{"compound": "Sc3ZrC2S2", "space_group": "P3m1", "method": "DFT (r2SCAN)", "Im ε_inter at ħω = 3 eV": 9.3, "Im ε_inter at ħω = 5 eV": 8.2}
{"compound": "Ag2Au9In", "space_group": "C2/m, #12", "method": "DFT (r2SCAN)", "computed E_gap [eV]": 0.00}
{"compound": "HgGa4P4Se", "space_group": "R3m, #160", "method": "DFT (r2SCAN)", "static dielectric constant ε_0": 14.0}
{"compound": "ordered MnS0.5Te0.5", "space_group": "I-42d, #122", "method": "DFT (r2SCAN)", "remark": "not the ground state", "magnetic moment per atom [μ_B/atom]": 2.50}
{"compound": "Ni6GeTe2", "space_group": "I4mm, #107", "method": "DFT (r2SCAN)", "mean atomic volume [Å3/atom]": 14.4}
{"compound": "Imma Ca3GeO(110) on P-3m1 La2O3(0001)", "method": "r²SCAN+rVV10 with HSE06 band edges", "barrier height for holes going from Ca3GeO to La2O3 [eV]": 4.33, "barrier height for electrons going from La2O3 to Ca3GeO [eV]": -0.336}
{"compound": "RbK2PdF5", "space_group": "P4/mbm, #127", "method": "DFT (r2SCAN)", "effective hole mass parallel to the ab plane [m_e]": 24, "hole effective mass along the c axis [m_e]": 33}
{"compound": "SrLaMg2Ni", "space_group": "P4/mmm, #123", "method": "DFT (r2SCAN)", "formation energy [eV/atom]": -0.13}